Calculated properties

- rhombohedral LiAuReCl$_{6}$ (space group R3, No. 146): rev-vdW-DF2 (remark: another spin order may be lower) total magnetic moment 3.00 μB per formula unit
- tetragonal ScHf$_{3}$AuZn (space group P4mm, No. 99): r2SCAN total magnetic moment 0.00 μB per formula unit
- L12 TiCo3 (space group Pm-3m): PBE total magnetic moment 2.70 μB per formula unit
- Fe2Co2Pd (space group R3m): PBEsol (remark: doubtful: two programs disagree under PBEsol; another spin order may be lower) total spin moment 8.88 μB per formula unit
- tetragonal Cs$_{2}$NiF$_{5}$ (space group P4/mmm, No. 123): HSE06 magnetic moment 0.00 μB/formula unit
- tetragonal Ag$_{2}$ZnSnS$_{4}$ (space group I$\bar{4}$2m, No. 121): r2SCAN+rVV10 net moment per formula unit 0.00 μB
- orthorhombic LiHS·H$_{2}$O (space group Cmc2$_{1}$, No. 36): optB86b-vdW magnetic moment per formula unit 0.00 μB
- rocksalt TaC: r2SCAN+rVV10 magnetic moment 0.00 μB/formula unit